First-principles data

1. BeBON (space group R3m, rhombohedral): r2SCAN unit cell volume (hexagonal axes) 76.08 Å³, number of atoms in the cell 12, volume per atom 6.340 Å³
2. Cs2AgBi (space group Cmcm, orthorhombic): PBE volume of the unit cell 737.1 Å³, number of atoms in the cell 16
3. Sc6CoNi3Zn2 (space group I4mm, tetragonal): HSE06 unit cell volume 397.3 Å³, number of atoms in the cell 24, volume per atom 16.56 Å³
4. NaCl: LDA unit cell volume 165.9 Å³, number of atoms in the cell 8
5. ThAu2 (space group P6/mmm, hexagonal): r2SCAN conventional cell volume (3 atoms) 68.22 Å³
6. WCu5 (space group P-62m, hexagonal): PBEsol cell volume V 73.27 Å³, number of atoms in the cell 6, volume per atom 12.21 Å³
7. Pt2AuCuPd4 (space group I4/mmm, tetragonal): PBEsol conventional cell volume (16 atoms) 233.7 Å³, volume per atom 14.61 Å³
8. Mn2Pd2Al (space group I4/mmm, tetragonal): r2SCAN conventional cell volume (10 atoms) 145.0 Å³
9. B2NAs (space group P-4m2, tetragonal): GFN1-xTB (tight binding) volume of the conventional unit cell 38.25 Å³, number of formula units Z 1, volume per atom 9.563 Å³
10. MnCoNiAl (space group F-43m): HSE06 cell volume 193.1 Å³, number of atoms in the cell 16
11. Li2BaCaAs2 (space group P-3m1, trigonal): r2SCAN cell volume 141.7 Å³, number of atoms in the cell 6
12. PO2 (space group R3m, rhombohedral): r2SCAN+rVV10 cell volume (hexagonal axes, Z = 6) 255.6 Å³